Computed values

Hf$_{2}$CoSi$_{2}$ (space group C2/m, No. 12) / r2SCAN / E_above_hull 0.0 meV atom⁻¹ / cohesive energy E$_{c}$ 6.20 eV atom⁻¹ / DOS(E$_{F}$) 0.33 per eV per atom / γ$_{bare}$ 3.90 mJ/(mol K²) / density 10.16 g/cc / energy of formation including the spin-orbit interaction -0.844 eV atom⁻¹
Sc2Co3Ga (space group R-3m) / r2SCAN / E_above_hull 22 meV atom⁻¹ / cohesive energy E$_{c}$ 4.57 eV atom⁻¹ / DOS(E$_{F}$) 0.69 per eV per atom / γ$_{bare}$ 9.78 mJ/(mol K²) / density 6.39 g/cc
YSc$_{2}$Pd$_{4}$Al (space group R$\bar{3}$m, No. 166) / r2SCAN / E_above_hull 42 meV atom⁻¹ / cohesive energy E$_{c}$ 4.92 eV atom⁻¹ / DOS(E$_{F}$) 0.56 per eV per atom / γ$_{bare}$ 10.48 mJ/(mol K²) / density 7.24 g/cc
MgRh$_{4}$Ga$_{3}$ (space group Pmmm, No. 47) / r2SCAN / E_above_hull 14 meV atom⁻¹ / cohesive energy E$_{c}$ 4.76 eV atom⁻¹ / DOS(E$_{F}$) 0.18 per eV per atom / γ$_{bare}$ 3.44 mJ/(mol K²) / density 9.78 g/cc
PuPdIn (space group P6$_{3}$/mmc, No. 194) / r2SCAN / E_above_hull 38 meV atom⁻¹ / cohesive energy E$_{c}$ 3.90 eV atom⁻¹ / DOS(E$_{F}$) 0.82 per eV per atom / γ$_{bare}$ 5.82 mJ/(mol K²) / density 12.21 g/cc / energy of formation including the spin-orbit interaction -0.639 eV atom⁻¹
barium silicide (BaSi2) (space group P6/mmm, No. 191) / r2SCAN / E_above_hull 63 meV atom⁻¹ / cohesive energy E$_{c}$ 4.18 eV atom⁻¹ / DOS(E$_{F}$) 0.62 per eV per atom / γ$_{bare}$ 4.38 mJ/(mol K²) / density 4.25 g/cc [experiment: BaSi2 (orthorhombic BaSi2 type, Pnma): density = 3.68 g/cm³]
TaPd$_{6}$Al (space group P4/mmm, No. 123) / r2SCAN / E_above_hull 0.0 meV atom⁻¹ / cohesive energy E$_{c}$ 5.11 eV atom⁻¹ / DOS(E$_{F}$) 0.13 per eV per atom / γ$_{bare}$ 2.40 mJ/(mol K²) / density 11.83 g/cc / energy of formation including the spin-orbit interaction -0.588 eV atom⁻¹
YMnAl (space group Imma, No. 74) / r2SCAN / E_above_hull 0.0 meV atom⁻¹ / cohesive energy E$_{c}$ 4.03 eV atom⁻¹ / DOS(E$_{F}$) 0.79 per eV per atom / γ$_{bare}$ 5.61 mJ/(mol K²) / density 4.69 g/cc
LiPb2IrO6 (space group R3) / r2SCAN / E_above_hull 37 meV atom⁻¹ / cohesive energy E$_{c}$ 4.33 eV atom⁻¹ / DOS(E$_{F}$) 0.32 per eV per atom / γ$_{bare}$ 7.6 mJ/(mol K²) / density 9.37 g/cc / energy of formation including the spin-orbit interaction -1.145 eV atom⁻¹
spinel Yb$_{2}$MnSe$_{4}$ / r²SCAN+rVV10 / E_above_hull 76 meV atom⁻¹ / cohesive energy E$_{c}$ 4.26 eV atom⁻¹ / DOS(E$_{F}$) 0.58 per eV per atom / γ$_{bare}$ 9.66 mJ/(mol K²) / density 6.44 g/cc / energy of formation including the spin-orbit interaction -1.605 eV atom⁻¹
Y$_{4}$Rh$_{7}$Si$_{6}$ (space group Im$\bar{3}$m, No. 229) / r2SCAN / E_above_hull 68 meV atom⁻¹ / cohesive energy E$_{c}$ 5.95 eV atom⁻¹ / DOS(E$_{F}$) 0.51 per eV per atom / γ$_{bare}$ 20.4 mJ/(mol K²) / density 7.33 g/cc
Y$_{2}$Pd$_{12}$As$_{7}$ (space group P$\bar{3}$, No. 147) / r2SCAN / E_above_hull 10 meV atom⁻¹ / cohesive energy E$_{c}$ 4.33 eV atom⁻¹ / DOS(E$_{F}$) 0.49 per eV per atom / γ$_{bare}$ 24.4 mJ/(mol K²) / density 9.28 g/cc